Calculations on SnGe3Br8 (R-3m) with r²SCAN+rVV10 yield a formation energy of -0.6 eV/atom.
Calculations on Sc3Ru2Ga (P4/mmm) with DFT-PBEsol yield a density of states within about 0.4 eV of the Fermi level of 0.484 states/eV per atom.
Calculations on Ge₄S₃Se (No. 6) with HSE06+SOC yield a undoped Seebeck coefficient (best conducting, 600 K) of -227 μV/K, a undoped Seebeck coefficient (best conducting, 900 K) of -101 μV/K, a undoped Seebeck coefficient (second, 600 K) of 130 μV/K, a undoped Seebeck coefficient (second, 900 K) of 23 μV/K and a undoped Seebeck coefficient (third, 900 K) of -134 μV/K.
Calculations on a substitutional N impurity at the O site in O₆Si₂Ti (No. 15) (site 8f at 0.12 0.07 0.63) with r²SCAN with HSE06 band edges (remark: further charges may be stable) yield a transition level above valence band (+3/+2) of 1.37 eV, a transition level below conduction band (+3/+2) of 3.85 eV, a transition level above valence band (+2/0) of 1.50 eV, a transition level below conduction band (+2/0) of 3.71 eV, a transition level above valence band (0/-1) of 2.42 eV and a transition level below conduction band (0/-1) of 2.80 eV.